Crystal  Space group  Case  Theory  Remark  Result  experiment
monoclinic Ga2NiZn8  C2/m  -  DFT-r2SCAN  -  nickel electric field gradient (V_zz) 1.41 ×10²¹ V/m²; EFG asymmetry parameter η at the Ni site 0.65; unsigned quadrupole coupling constant (QCC) of Ni 5.53 MHz; highest Ni NQR frequency 2.95 MHz; gallium electric field gradient (V_zz) 2.22 ×10²¹ V/m²; EFG asymmetry parameter η at the Ga site 0.07  -
tetragonal CuLaOSe  P4/nmm  self-trapped hole (STH)  DFT-r2SCAN  no self-trapped carrier was found  energy gain of the trapped state over the delocalized state 0.00 eV  -
hexagonal KNbTe2  P63/mmc  -  optB86b-vdW  -  net magnetization 0.0 μB per atom  -
orthorhombic Cu3Ga8Pd2  Cmmm  -  DFT-r2SCAN  -  ε′(633 nm) -10; imaginary part of the dielectric constant at a wavelength of 633 nm 24  -
orthorhombic Bi2NbRb7Sb2  Pmn21  -  DFT-HSE06  -  theoretical smallest direct band-gap energy E_g,dir 1.29 eV  -
tetragonal InMg5Zn  P4/mmm  -  DFT-r2SCAN  -  width of the hyperbolic frequency range 0.00 eV; mean interband ε″ (800–2500 nm) 40  -
amorphous Sb–Te–S (5 at.% Sb, 47 at.% Te and 48 at.% S)  -  -  r²SCAN+rVV10  a learned potential made the glass  mass per unit volume 4.41 g cm⁻³  -
rhombohedral BaPd2Sb  R-3m  -  PET-OMAD-S (machine-learned potential)  -  single-crystal elastic constant C44 14.95 GPa; isotropic Poisson ratio (VRH) 0.310; polycrystalline longitudinal sound velocity 3.516 km/s; polycrystalline transverse sound velocity 1.844 km/s; Debye temperature (elastic) 210.1 K  -
B2 RuTi  -  under +4.5% shear between [110] and [001]  DFT-HSE06  -  theoretical band gap 0.0 eV  unstrained RuTi (B2, Pm-3m): band gap = 0 eV (a metal, no gap)
ScCo2Sn  Fm-3m  -  DFT-r2SCAN  -  average on-site force constant of Sc 163 N/m; average on-site force constant of Co 117 N/m; average on-site force constant of Sn 171 N/m  -
La2NBr2F  Ibam  Zr on La's site  r²SCAN with HSE06 band edges  further charges may be stable  ε(0/1+) − E_v 3.01 eV; E_c − ε(0/1+) 0.76 eV  -
BaAgSb(0001)/rhombohedral Al2O3(0001)  -  -  r²SCAN+rVV10  -  work of separation (WoS) 1.40 J m⁻²; minimum interfacial distance 2.53 Å; interface dipole -0.710 eV  -
tetragonal Co4Fe3Ga  P4/mmm  (101) slab, terminated by half a layer of Fe over 2 Co  DFT-r2SCAN  -  isotropic surface stress f (tensile positive) 1.3 N/m  -
epsilon-NTa  P-62m  -  SG4  -  E_form -1.3 eV/atom  NTa (phase not stated): formation enthalpy = -58.2 kcal/mol (298 K)
Cu2Au4Zn3  C2/m  -  DFT-r2SCAN  -  elastic tensor component C46 1.1 GPa  -
YCuTeS  P21/c  Mg on Y's site  r²SCAN with HSE06 band edges  -  ε(1-/0) − E_v 0.01 eV; E_c − ε(1-/0) 1.12 eV  -
monoclinic C13H14O3S2  P21  -  r²SCAN+rVV10 shifted to the HSE06 gap  -  long-wavelength refractive index 1.74; ion-clamped dielectric constant 3.03; index of refraction n for 589 nm light 1.78; long-wavelength refractive-index anisotropy 0.240; Δn at 589 nm 0.270; Abbe coefficient 27  -
monoclinic Cl3CuRb  C2/c  -  r²SCAN+U  -  Rb 4p electron count per atom (filled states) 6.0; rubidium 4p band centre (filled states only, valence band top at zero) -8.96 eV; Cu 3d electron count per atom (filled states) 9.3; copper 3d band centre (filled states only, valence band top at zero) -3.30 eV; Cl 3p electron count per atom (filled states) 5.6; chlorine 3p band centre (filled states only, valence band top at zero) -1.72 eV  -
tetragonal BaGaPt2Si  P4/nmm  -  DFT-r2SCAN  -  color coordinate L* 80; a* -7; CIE b* 6; CIE 1976 a,b chroma 9  -
Au2HfGa  I4/mmm  -  DFT-r2SCAN  -  EFG asymmetry parameter η at the Hf site 0.00; gallium electric field gradient (V_zz) 8.92 ×10²¹ V/m²; EFG asymmetry parameter η at the Ga site 0.00  -
amorphous AlPSiOx (Al:P:Si = 58:24:18)  -  -  DFT-r2SCAN  a learned potential made the glass  ε(0) 5.153  -
rhombohedral AlSiTe  R-3m  (0001) slab  DFT-r2SCAN  -  E_surf 0.0 J m⁻²  -
α-Al2O3  -  Ge_Al-Ti_Al complex  DFT-HSE06  some electrons of Ge_Al(-3) may be the host's own  binding energy of the complex (E_F at the CBM, positive = bound) -0.44 eV  -
rhombohedral Br2Pb2Se  R-3m  -  r²SCAN+rVV10  -  directionally averaged hole effective mass (harmonic mean) 0.527 m_0  -
orthorhombic Fe2Ni5Pd  Pbam  -  DFT-PBEsol  -  theoretical band gap 0.0 eV  -
CaNi2As2  P-3m1  -  DFT-r2SCAN  -  imaginary part of the interband dielectric function at 0.5 eV 30; imaginary part of the interband dielectric function at 0.75 eV 32; imaginary part of the interband dielectric function at 1 eV 12; imaginary part of the interband dielectric function at 1.25 eV 13; imaginary part of the interband dielectric function at 1.5 eV 22; imaginary part of the interband dielectric function at 2 eV 9.9  -
tetragonal B2W3  P4/mbm  -  DFT-r2SCAN  −1.21 eV on another face  r2SCAN E_ad(H2O) -0.81 eV  -
Sr3Cu2O4F2  I4/mmm  -  DFT-r2SCAN  -  bulk modulus K 107 GPa  -
tetragonal AuCu2Zn  I-4m2  -  DFT-r2SCAN  -  E_form -0.1 eV/atom  -
CaGe3  R-3m  -  DFT-r2SCAN  -  Fermi-level DOS projected onto Ca 3d orbitals (per eV per Ca atom) 0.26; Fermi-level DOS projected onto Ge 4s orbitals (per eV per Ge atom) 0.060; Fermi-level DOS projected onto Ge 4p orbitals (per eV per Ge atom) 0.34  -
LaFeTeO6  P-31c  -  r²SCAN+U  -  net magnetization 0.0 μB per atom  -
rhombohedral Mg2Rh3Sn2  R-3m  -  DFT-r2SCAN  -  DOS at E_F with SOC 0.58 per eV per atom  -